Simulation summary

crystal & space group & system & theory & remark & result \\
\hline
orthorhombic manganese disilicide & Cmce & double counting: fixed, bands: pbesol, kelvin: 600 & PBEsol+DMFT at 600 K with a fixed double counting & - & minimum of the magnetic-ion character at the VBM and at the CBM (DMFT, 0 if gapless or if the gap is set by a wide band) 0.00 %; average long-lived magnetic moment of the Mn atoms from DMFT 0.95 μB \\
tetragonal nickel niobate & P4$_{2}$/mnm & - & r²SCAN+U & has imaginary modes & maximum imaginary frequency in the phonon spectrum (given as negative) -101 cm-1; max. phonon frequency 857 cm-1 \\
ZnO(0001)–Sc$_{5}$Si$_{3}$ interface & - & - & DFT-r2SCAN & - & interface energy per unit area -4.31 J/m² \\
orthorhombic La$_{3}$RhPd$_{2}$In$_{2}$Sn & Amm2 & - & DFT-r2SCAN & - & reflectivity for light of wavelength 450 nm 46 %; reflectivity for light of wavelength 550 nm 48 %; reflectivity for light of wavelength 633 nm 49 %; reflectivity for light of wavelength 650 nm 51 % \\